compound  space group  functional  remark  result
GePbCSn  Pmm2, orthorhombic  optB88-vdW  -  volume of the unit cell 100.5 Å³; number of atoms in the cell 4; volume per atom 25.12 Å³
Nb2AlC MAX phase  P63/mmc  PET-MAD-S 1.6 (machine-learned potential)  -  volume of the unit cell 116.4 Å³; number of formula units Z 2
Ga5Sb3Se3  Pmm2  hybrid DFT (HSE06)  -  volume of the unit cell (11 atoms) 311.7 Å³
AgIn(SO4)2  C2/m  r2SCANh  -  volume of the unit cell 324.2 Å³; number of atoms in the cell 24
C15 ZrW2  -  DFT-PBE  -  volume of the unit cell (Z = 8) 448.9 Å³; volume per atom 18.70 Å³
Sc2TiN3  Immm, orthorhombic  r2SCAN+rVV10  -  volume of the unit cell 127.7 Å³; number of atoms in the cell 12; volume per atom 10.65 Å³
alpha-quartz germania  -  rigid-ion Morse (force field)  -  volume of the unit cell 149.5 Å³; number of formula units Z 3
titanium  Im-3m, cubic  DFT-PBE  doubtful  volume of the unit cell (2 atoms) 34.72 Å³
BaZn  P4/mmm  BEEF-vdW  -  volume of the unit cell (Z = 1) 70.57 Å³; volume per atom 35.29 Å³
Ta3Cu2  I4/mmm  DFT (r2SCAN)  -  volume of the unit cell 155.6 Å³; number of atoms in the cell 10; volume per atom 15.56 Å³
FeNiBeSi2  P3m1, trigonal  DFT (r2SCAN)  -  volume of the unit cell (Z = 1) 56.35 Å³
TaW2Mo  Imm2, orthorhombic  DFT (r2SCAN)  -  volume of the unit cell 130.2 Å³; number of formula units Z 2
HfIrRhNi  Pmmm, orthorhombic  r2SCAN+rVV10  -  volume of the unit cell 57.19 Å³; number of formula units Z 1
zinc-blende CoO  F-43m  r2SCAN+U+rVV10  -  volume of the unit cell (8 atoms) 93.92 Å³
gray As  R-3m  r2SCAN+D3(BJ)  -  volume of the unit cell (hexagonal axes, 6 atoms) 129.7 Å³
Pd8ZnSe2  Cm, monoclinic  DFT (r2SCAN)  -  volume of the unit cell 344.3 Å³; number of atoms in the cell 22; volume per atom 15.65 Å³
Cs2CaZn2S4  C2/m, monoclinic  r2SCAN+D3(BJ)-ATM  -  volume of the unit cell 471.9 Å³; number of formula units Z 2
coloradoite (mercury telluride)  -  PBE+D3(BJ)  -  volume of the unit cell (8 atoms) 288.7 Å³; volume per atom 36.08 Å³
SrSF  Cmce, orthorhombic  DFT (r2SCAN)  -  volume of the unit cell 482.4 Å³; number of atoms in the cell 24; volume per atom 20.10 Å³
GeSiO4  I-4, tetragonal  DFT-PBE  -  volume of the unit cell (12 atoms) 188.4 Å³
alpha-gallium(III) oxide  -  r2SCAN+rVV10  -  volume of the unit cell (hexagonal axes, Z = 6) 287.4 Å³
NpAsTe  P4/nmm, tetragonal  DFT-PBEsol  -  volume of the unit cell 143.0 Å³; number of atoms in the cell 6
LaH2Br  R-3m  PBEsol+D3(BJ)  -  volume of the unit cell (hexagonal axes) 413.3 Å³; number of atoms in the cell 24
barium hydride fluoride  F-43m, cubic  DFT (r2SCAN)  -  volume of the unit cell 242.9 Å³; number of atoms in the cell 12
berlinite (aluminium phosphate)  -  DFT (r2SCAN)  -  volume of the unit cell 232.6 Å³; number of atoms in the cell 18
Ta2PdSe6  C2/m, monoclinic  PBE+D3(BJ)  -  volume of the unit cell (Z = 2) 384.7 Å³
La2ZnO2  I4/mmm, tetragonal  DFT (r2SCAN)  -  volume of the unit cell 219.1 Å³; number of formula units Z 2
HfTa2V3N6  P-6m2, hexagonal  r2SCAN+SOC  -  volume of the unit cell (Z = 1) 117.0 Å³
BaYIn2  P4/mmm, tetragonal  DFT-PBEsol  -  volume of the unit cell (Z = 1) 121.7 Å³; volume per atom 30.43 Å³
L12 ScPd3  Pm-3m  DFT-PBEsol  -  volume of the unit cell (Z = 1) 61.30 Å³
Fe2AuAl3  P4/mmm, tetragonal  DFT (r2SCAN)  -  volume of the unit cell (6 atoms) 79.98 Å³
SnHg3Se4  Pmn21, orthorhombic  DFT (r2SCAN)  -  volume of the unit cell (16 atoms) 500.9 Å³